First-principles data

DFT (r2SCAN) gives SrEuTl2 (P4/mmm, tetragonal) a magnetic moment of 0.00 μB per atom.

DFT (r2SCAN) predicts that BaPdZn (P63/mmc, hexagonal) has an average Bader volume per Ba atom of 28.2 Å³, an average Bader volume per Pd atom of 30.1 Å³ and an average Bader volume per Zn atom of 21.7 Å³.